With r2SCAN meta-GGA, we obtain for Na₂SrCeF₈ (I-4m2) an occupation n_5d per Ce atom of 1.1, a cerium 5d band centre (filled states only, valence band top at zero) of -2.29 eV, an occupation n_4f per Ce atom of 0.8, a cerium 4f band centre (filled states only, valence band top at zero) of -1.14 eV, an occupation n_2p per F atom of 5.6 and a fluorine 2p band centre (filled states only, valence band top at zero) of -1.21 eV.

With r2SCAN meta-GGA, we obtain for half-Heusler YAuSn a r²SCAN energy gap without spin-orbit interaction of 0.13 eV.

With GGA-PBEsol, we obtain for KNbO3 (P4mm) a strong-absorption onset (α = 10 μm⁻¹) of 3.023 eV, a power reflection coefficient at 589 nm of 21.67 %, a refractive index n (λ = 589 nm) of 2.742, an extinction coefficient at 589 nm of 0.000, a refractive index n (λ = 193 nm) of 1.515 and an extinction coefficient at 193 nm of 0.255. In the lab, KNbO3 (Amm2) shows a refractive index of 2.2912 (single crystal, at 600 nm).

With r²SCAN+rVV10, we obtain for SiTe₂ (I-42d) (at 600 K) a lattice thermal conductivity of 1.5 W/(m K), a phonon thermal conductivity of the isotopically pure crystal of 1.6 W/(m K), a phonon thermal conductivity for a grain size of 100 nm of 1.3 W/(m K), a phononic thermal diffusivity of 1.3 mm²/s, a volumetric specific heat at constant volume of 1.22 MJ/(m³ K) and an anharmonic phonon line width in % of frequency (heat-capacity-weighted average) of 1.8.

With r²SCAN+rVV10 shifted to the HSE06 gap, we obtain for YS2Br2 (P-1) a n (λ = 589 nm, E at 30° to b) of 2.03, a refractive index n at 25° from [100] (λ = 589 nm) of 2.20 and a n(589 nm) at 37° from c of 2.45.

Calculations on Li₆Si₂O₇ (P-42₁m) with r2SCAN meta-GGA (remark: signs depend on the cell's orientation) yield a SHG coefficient d14 of -0.10 pm/V.

Calculations on Sb3Se2 (C2/m) with r²SCAN+rVV10 yield a cell volume per atom of 28.9 Å³ per atom.

With r²SCAN+rVV10, we obtain for hexagonal BeO (10-10)/fcc Rh (100) (remark: this method missed its lab check) a zero-frequency relative permittivity of the film's bulk crystal in the out-of-plane direction of 6.71 and a high-frequency relative permittivity ε_∞ of the film's bulk crystal along the interface normal of 2.95.